Computed values

r²SCAN+rVV10 run on KZrS₂ (R3̄m) finished: unit-cell volume (hexagonal axes, 12 atoms) = 266.0 Å³
LAK run on hexagonal Laves phase TaFe₂ finished: unit-cell volume (12 atoms) = 172.7 Å³, volume per atom = 14.39 Å³
r2SCAN run on Sr₂NbN₃ (C2/c) finished: unit-cell volume (48 atoms) = 849.6 Å³, volume per atom = 17.70 Å³
r²SCAN+rVV10 run on YBiO₄ (P2/c) finished: unit-cell volume (Z = 2) = 155.9 Å³, volume per atom = 12.99 Å³
r2SCAN run on YbIrIn₅ (P4/mmm) finished: unit-cell volume (7 atoms) = 160.0 Å³
HSE06 run on NbNiIrPt (Pmmm) finished: unit-cell volume = 56.44 Å³, number of formula units Z = 1
LDA run on SnGe₁₂Si₃ (P3m1) finished: unit-cell volume = 351.5 Å³, number of formula units Z = 1
r2SCAN run on cubic CaF₂ finished: unit-cell volume = 160.9 Å³, number of formula units Z = 4, volume per atom = 13.41 Å³
PBE run on MgHf₂O₅ (Cmcm) finished: unit-cell volume (32 atoms) = 434.8 Å³
r2SCAN run on Fe₁₄ZnAl (P4/mmm) finished: unit-cell volume (Z = 1) = 190.4 Å³
r2SCAN run on Sc2Zr3Zn2 (R3m) finished: unit-cell volume (hexagonal axes, Z = 3) = 434.8 Å³, volume per atom = 20.70 Å³
r²SCAN+rVV10 run on Nb₃Sb₂Te₅ (I4̄3m) finished: unit-cell volume (Z = 4) = 956.4 Å³
PET-OMAD-S+D3(BJ) (machine-learned potential) run on InSb₃S₆ (P2₁/m) finished: unit-cell volume = 448.1 Å³, number of formula units Z = 2, volume per atom = 22.41 Å³
PET-OMat-S (machine-learned potential) run on SrPbO₃ (R3̄c) finished: unit-cell volume (hexagonal axes, 30 atoms) = 463.0 Å³
HSE06 run on CsAgCdSe₂ (I4̄m2) finished: unit-cell volume (10 atoms) = 297.4 Å³
MS-B86bl run on YO (P6₃/mmc) finished: unit-cell volume = 57.15 Å³, number of formula units Z = 2
r2SCAN run on V₄Ga₂CN (P3̄m1) finished: unit-cell volume = 93.06 Å³, number of formula units Z = 1
PBE+D3 run on ErAu2 (I4/mmm) finished: unit-cell volume = 119.6 Å³, number of atoms in the cell = 6
LDA run on HfTi₆N₇ (I4/mmm) finished: unit-cell volume = 265.4 Å³, number of formula units Z = 2
GFN1-xTB (tight binding) run on Ge4Sn (C2/m) finished: unit-cell volume = 514.9 Å³, number of atoms in the cell = 20
r2SCAN run on Ac4PdTl12 (Im-3m) finished: unit-cell volume = 1003 Å³, number of atoms in the cell = 34
SevenNet-0 (machine-learned potential) run on ScAlO₃ perovskite (Pnma) finished: unit-cell volume = 191.1 Å³, number of formula units Z = 4
MACE-MPA-0 (machine-learned potential) run on Sr₂SnTiO₆ (Amm2) finished: unit-cell volume (Z = 2) = 263.3 Å³
r²SCAN+rVV10 run on ZrPd (Cmcm) finished: unit-cell volume = 150.6 Å³, number of formula units Z = 4
r²SCAN+D4 run on TeSe₂ (C2) finished: unit-cell volume = 175.8 Å³, number of atoms in the cell = 6, volume per atom = 29.30 Å³
PBEsol run on 10H-ZnS finished: unit-cell volume = 385.2 Å³, number of atoms in the cell = 20, volume per atom = 19.26 Å³
r²SCAN+rVV10 run on chalcopyrite CuInS2 (I-42d) finished: unit-cell volume (16 atoms) = 335.0 Å³
r²SCAN+rVV10 run on ordered Cd₀.₅Zn₀.₅Te (I4̄2d) finished: unit-cell volume = 498.6 Å³, number of atoms in the cell = 16
PBE run on low-cristobalite AlPO₄ (C222₁) finished: unit-cell volume = 379.0 Å³, number of formula units Z = 4
PET-MAD-S 1.6 (machine-learned potential) run on Al₄P₂S₃ (P6̄m2) finished: unit-cell volume = 169.3 Å³, number of atoms in the cell = 9
PBE run on LuCoGe₃ (Cmmm) finished: unit-cell volume = 355.6 Å³, number of formula units Z = 4
r2SCAN run on CsCl-type TlI (Pm3̄m) finished: unit-cell volume (Z = 1) = 76.44 Å³, volume per atom = 38.22 Å³